We ran DFT (r2SCAN) on potassium pentafluorotellurate (space group Pbcm) and found that its highest infrared-active longitudinal optical mode frequency is 630 cm^-1.

When barium zincate (space group Pnma) is calculated with DFT (r2SCAN), the highest infrared-active longitudinal optical mode frequency is 602 cm^-1.

We ran PBEsol+U on EuS3Zr (space group Pnma) and found that its highest infrared-active longitudinal optical mode frequency is 389 cm^-1.

When MnNaO6Si2 pyroxene is calculated with r2SCAN+U and HSE06, the highest infrared-active longitudinal optical mode frequency is 1152 cm^-1.

When CdGeN2 (space group Pna21) is calculated with DFT (r2SCAN), the highest infrared-active longitudinal optical mode frequency is 827 cm^-1.

When Mo2Nd2O7 (space group I41/a) is calculated with r2SCAN+U and HSE06, the highest infrared-active longitudinal optical mode frequency is 655 cm^-1.

When Bi3NF6 (space group Pbcm) is calculated with DFT (r2SCAN), the highest infrared-active longitudinal optical mode frequency is 608 cm^-1.

We ran DFT (r2SCAN) on PrS6Tm3 (space group P21/m) and found that its highest infrared-active longitudinal optical mode frequency is 352 cm^-1.